[DD-PBE0] MgHg2S3 in Cm, no. 8, ordered, space group Cm: median energy of optical excitations = 5.364 eV
[HSE06] MgTeO4 in F-43m: median energy of optical excitations = 10.92 eV
[MGGAC] SnSiO4 in I41/a: median energy of optical excitations = 11.82 eV
[r2SCAN+D3(BJ)] Mg3Al2P4 in C2/c, at 6 GPa: median energy of optical excitations = 5.044 eV
[PBEsol] ZrSnSi2O8 in I-4, -1.5% biaxial strain in the (001) plane: median energy of optical excitations = 9.495 eV, E_strain = 6.711 meV atom⁻¹, average of the two in-plane principal stresses (tension taken as positive) = -7.112 GPa
[PBEsol] rocksaline MgMoN2: median energy of optical excitations = 4.672 eV
[QSGW+BSE] PbGe3Te4 in R3m, no. 160, at 3 GPa: median energy of optical excitations = 1.899 eV